Formula & Space group & Method & Result \\
\hline
ordered LaMg0.25Zn0.75 & No. 47 & DFT (r2SCAN) & elastic stiffness C44 12.7 GPa; elastic stiffness C55 36.0 GPa; elastic stiffness C66 35.9 GPa \\
YCu4Au8 & No. 139 & DFT (r2SCAN) & elastic stiffness C11 209 GPa; elastic stiffness C12 108 GPa; elastic stiffness C13 106 GPa; elastic stiffness C33 170 GPa; elastic stiffness C44 21.7 GPa; elastic stiffness C66 32.5 GPa \\
C14H11N3O2 & No. 2 & r2SCAN+rVV10 & elastic stiffness C11 26.8 GPa; elastic stiffness C12 6.1 GPa; elastic stiffness C13 4.9 GPa; elastic stiffness C22 18.2 GPa; elastic stiffness C23 7.1 GPa; elastic stiffness C33 15.5 GPa \\
Zr7P4 & No. 12 & DFT (r2SCAN) & elastic stiffness C11 208 GPa; elastic stiffness C12 101 GPa; elastic stiffness C13 121 GPa; elastic stiffness C22 222 GPa; elastic stiffness C23 113 GPa; elastic stiffness C33 196 GPa \\
RuCuZn4 & No. 12 & DFT (r2SCAN) & elastic stiffness C44 81.5 GPa; elastic stiffness C55 83.7 GPa; elastic stiffness C66 50.3 GPa; elastic stiffness C15 6.6 GPa; elastic stiffness C25 42.4 GPa; elastic stiffness C35 -38.1 GPa \\
Rb4Mg3H10 & No. 64 & DFT (r2SCAN) & elastic stiffness C44 17.5 GPa; elastic stiffness C55 15.9 GPa; elastic stiffness C66 13.9 GPa \\
LaGaIrO6 & No. 163 & DFT (r2SCAN) & elastic stiffness C11 245 GPa; elastic stiffness C12 132 GPa; elastic stiffness C13 103 GPa; elastic stiffness C33 175 GPa; elastic stiffness C44 54.8 GPa; elastic stiffness C15 23.2 GPa \\
CaLa2FeO6 & P-1 & r2SCAN+U & elastic stiffness C45 -9.6 GPa; elastic stiffness C46 2.9 GPa; elastic stiffness C56 6.9 GPa \\
SrHgGeSe4 & No. 40 & r2SCAN+rVV10 and r2SCAN & elastic stiffness C44 25.2 GPa; elastic stiffness C55 16.6 GPa; elastic stiffness C66 12.0 GPa \\
La7NiPt4 & No. 8 & DFT (r2SCAN) & elastic stiffness C46 0.7 GPa \\
strontium zirconium trioxide (SrZrO3) & No. 148 & DFT (r2SCAN) & elastic stiffness C15 15.3 GPa \\
Co2NiGa2 & No. 63 & DFT (r2SCAN) & elastic stiffness C44 44.1 GPa; elastic stiffness C55 132 GPa; elastic stiffness C66 114 GPa \\